DFT results

| formula | symmetry | functional | result |
|---|---|---|---|
| As1 P1 Si1 Zn1 | I212121, #24 | r2SCAN+rVV10 | unit cell volume 319.4 Å³; number of formula units Z 4 |
| Cd1 Ge2 Hg3 P8 Si2 | C2, #5 | DFT-PBEsol | unit cell volume 701.9 Å³; number of formula units Z 2; volume per atom 21.93 Å³ |
| intermetallic NiPd6Zn2 | P42/mnm, #136 | DFT (r2SCAN) | cell volume V 254.3 Å³; number of formula units Z 2; volume per atom 14.13 Å³ |
| Ag2 Cs1 Sb1 Se4 | I222, #23 | r2SCAN+rVV10 | cell volume 499.2 Å³; number of atoms in the cell 16; volume per atom 31.20 Å³ |
| intermetallic Ba2Au | P-3m1, #164 | hybrid DFT (HSE06) | unit cell volume (3 atoms) 154.7 Å³ |
| Cr1 I1 Te2 V1 | Pnma, #62 | r2SCAN+rVV10 | volume of the unit cell (20 atoms) 528.6 Å³ |
| Ba6 Bi3 Br2 I1 | C2/m, #12 | hybrid DFT (HSE06) | unit cell volume 1085 Å³; number of formula units Z 2 |
| SnPb2SiO8 | Cmmm | SG4 | unit cell volume 286.2 Å³; number of formula units Z 2 |
| Hf6GaSb2 (hafnium gallium antimonide) | P-62m, #189 | r2SCAN+D3(BJ)-ATM | unit-cell volume 188.0 Å³; number of formula units Z 1; volume per atom 20.89 Å³ |
| ordered Al2Se2.5S0.5 | Cm, #8 | PET-MAD-S 1.6 (machine-learned potential) | cell volume V (20 atoms) 496.5 Å³; volume per atom 24.82 Å³ |
| B3 C1 Hf2 Zr4 | C2, #5 | DFT (r2SCAN) | unit-cell volume (20 atoms) 331.1 Å³ |
| intermetallic FePt2Zn | P4/mmm, #123 | DFT (r2SCAN) | unit-cell volume 56.17 Å³; number of formula units Z 1 |
| LaH(CN2) | P21/m, #11 | DFT (r2SCAN) | unit cell volume (10 atoms) 131.2 Å³ |
| Al | Fm-3m | LAK | conventional cell volume (4 atoms) 63.64 Å³ |
| L12 Pt3Lu | - | DFT (r2SCAN) | cell volume V (Z = 1) 66.47 Å³ |
| MgCdHgSe3 (magnesium cadmium mercury selenide) | C2221, #20 | DFT-PBEsol | cell volume V (Z = 4) 666.3 Å³; volume per atom 27.76 Å³ |
| Ag2NiGeO4 | Pc | PBE+U | unit-cell volume 225.8 Å³; number of atoms in the cell 16; volume per atom 14.11 Å³ |
| LiSi6N4 | Cc | r2SCANh | volume of the conventional unit cell 1142 Å³; number of formula units Z 8 |
| Y2MnRu3Si4 (yttrium manganese ruthenium silicide) | C222, #21 | r2SCAN+rVV10 | cell volume V (20 atoms) 327.3 Å³ |
| As1 Lu1 O4 | I41/amd, #141 | DFT-PBEsol | unit cell volume (Z = 4) 297.4 Å³ |
| intermetallic Zr2Au | I4/mcm, #140 | DFT (r2SCAN) | unit cell volume (Z = 4) 254.5 Å³ |
| Ga8 S2 Se3 Te3 | P3m1, #156 | DFT (LDA) | volume of the unit cell 400.6 Å³; number of formula units Z 1 |
| TaWMoP3 (tantalum tungsten molybdenum phosphide) | Cm, #8 | DFT-PBEsol | unit-cell volume (12 atoms) 175.5 Å³ |
| ordered Hf0.75Zr0.25O2 | P-42m, #111 | DFT-PBE | cell volume 135.7 Å³; number of atoms in the cell 12 |
| Ba2MgGa4Ge3 (barium magnesium gallium germanide) | P-4m2, #115 | DFT (r2SCAN) | volume of the conventional unit cell (10 atoms) 235.0 Å³ |
| Li4 O4 Si1 | P-43n, #218 | PBE0 | volume of the conventional unit cell (72 atoms) 638.6 Å³ |
| intermetallic PtCu3 | Pm-3m, #221 | vdW-DF-cx | conventional cell volume (4 atoms) 50.01 Å³; volume per atom 12.50 Å³ |
| cubic SrF2 | Fm-3m, #225 | DFT-PBE | volume of the unit cell (12 atoms) 201.0 Å³ |
| δ-WN | - | SevenNet-0 (machine-learned potential) | volume of the conventional unit cell (2 atoms) 20.80 Å³ |
| Pb2ZrO6 (lead zirconium oxide) | P42/mnm, #136 | DFT (r2SCAN) | volume of the unit cell (18 atoms) 246.6 Å³; volume per atom 13.70 Å³ |
| Li1 Po1 S1 Se1 | F222, #22 | PET-MAD-S 1.6 (machine-learned potential) | conventional cell volume 758.0 Å³; number of formula units Z 8; volume per atom 23.69 Å³ |
| defect chalcopyrite ZnGa2Te4 | I-4 | DFT-PBEsol | unit cell volume (14 atoms) 414.2 Å³ |